Task: estimate the PBE result for orthorhombic Li₄SiO₄ in Cmcm, No. 63.
Answer: unit cell volume 331.9 Å³ and number of formula units Z 4